First-principles data

LiYSi (P63/mmc), gap: HSE06, wavelength: 365, period: 100, width: 30, height: 150 by PBEsol, with independent particles → film n at 365 nm 2.49, extinction coefficient k of the film at 365 nm 1.92